Simulation summary

Task: estimate the DFT-r2SCAN result for K2ZnH4 (space group Pnma).
Answer: static dielectric constant 7.4

Task: estimate the r²SCAN + spin-orbit coupling result for Cd2Pd3O8 (space group R-3m).
Answer: r2SCAN gap with the coupling 1.28 eV

Task: estimate the r²SCAN with the gap of HSE06, with independent particles result for ordered In1.5Ga0.5O3 (space group R-3).
Answer: film's extinction coefficient k at 532 nm 0.00 and film's refractive index n at 532 nm 2.04

Q: What does DFT-r2SCAN give for SrRuZnGa2 (space group P4/mmm)?
A: The resistivity times mean free path along worst axis is 34.7 ×10⁻¹⁶ Ω m².